Simulation summary

At the DFT-PBEsol level, Ba4Cu4Co2O4SeS3 [Amm2] shows an average bond length from Se to its 4 closest atoms of 2.471 Å.